[r2SCAN+rVV10] PSr (#189): average second-order on-site IFC of Sr atoms = 85 N/m, average second-order on-site IFC of P atoms = 107 N/m
[r2SCAN meta-GGA] F₆O₉Si₂TiY₄ (#63): average second-order on-site IFC of Y atoms = 248 N/m, average second-order on-site IFC of Ti atoms = 370 N/m, average second-order on-site IFC of Si atoms = 704 N/m, average second-order on-site IFC of O atoms = 282 N/m, average second-order on-site IFC of F atoms = 108 N/m
[r2SCAN+U] KFe(HPO3)2 (P63mc): average second-order on-site IFC of K atoms = 29 N/m, average second-order on-site IFC of Fe atoms = 253 N/m, average second-order on-site IFC of H atoms = 165 N/m, average second-order on-site IFC of P atoms = 964 N/m, average second-order on-site IFC of O atoms = 333 N/m
[r2SCAN+rVV10] S₉Sb₈Se₃ (#2): average second-order on-site IFC of Sb atoms = 108 N/m, average second-order on-site IFC of Se atoms = 99 N/m, average second-order on-site IFC of S atoms = 93 N/m
[r2SCAN meta-GGA] GaO₃Si (#162): average second-order on-site IFC of Ga atoms = 270 N/m, average second-order on-site IFC of Si atoms = 528 N/m, average second-order on-site IFC of O atoms = 337 N/m
[r2SCAN meta-GGA] awaruite (FeNi₃): average second-order on-site IFC of Fe atoms = 161 N/m, average second-order on-site IFC of Ni atoms = 163 N/m
[r2SCAN meta-GGA] RaPbSi2O6 (Cmcm): average second-order on-site IFC of Ra atoms = 92 N/m, average second-order on-site IFC of Pb atoms = 146 N/m, average second-order on-site IFC of Si atoms = 742 N/m, average second-order on-site IFC of O atoms = 301 N/m
[r2SCAN meta-GGA] Ba₃Cu₂O₅S₂Sc₂ (#139): average second-order on-site IFC of Ba atoms = 105 N/m, average second-order on-site IFC of Cu atoms = 29 N/m, average second-order on-site IFC of Sc atoms = 275 N/m, average second-order on-site IFC of O atoms = 146 N/m, average second-order on-site IFC of S atoms = 86 N/m